## Ta$_{3}$MnCa$_{4}$N$_{8}$ (R$\bar{3}$m)
r2SCAN results
unit-cell volume (hexagonal axes): 581.8 Å³
number of atoms in the cell: 48
volume per atom: 12.12 Å³

## Sr2Sb2O5 (C2/m)
LDA results
remark: doubtful: it relaxed to a cell whose proportions differ from the given one's by over 8%
unit cell volume: 295.9 Å³
number of formula units Z: 2
volume per atom: 16.44 Å³

## Ge$_{6}$O (P$\bar{3}$1m)
PET-OMat-S (machine-learned potential) results
unit cell volume: 125.1 Å³
number of atoms in the cell: 7

## ScSbS3 (P21/m)
r2SCAN+rVV10 results
cell volume V: 232.5 Å³
number of formula units Z: 2